When neutral carbon on the aluminum site (CAl) (15-fold site) in Al2CrTa3C2 (P3m1) (32-atom cell) is calculated with PBEsol+DMFT, the long-time d-shell moment in the paramagnet (maximum over sites) is 0.472 μ_B and the maximum short-time (τ = 0) d-shell moment is 2.031 μ_B. When the (010) surface of Y2Cu2O5 (C2/m) (5.8 Å film) is calculated with PBEsol+DMFT, the long-time d-shell moment in the paramagnet (maximum over sites) is 0.395 μ_B, the maximum short-time (τ = 0) d-shell moment is 0.911 μ_B and the quasiparticle mass enhancement is 1.871. We ran PBEsol+DMFT on a neutral P vacancy in CaRuFeP2 (I-4m2) (25-atom cell) and found that its long-time d-shell moment in the paramagnet (maximum over sites) is 0.891 μ_B and its maximum short-time (τ = 0) d-shell moment is 1.869 μ_B. We ran PBEsol+DMFT on Ti5MoRh4 (P4/mmm) and found that its long-time d-shell moment in the paramagnet (maximum over sites) is 0.183 μ_B, its maximum short-time (τ = 0) d-shell moment is 1.737 μ_B and its quasiparticle mass enhancement is 1.175.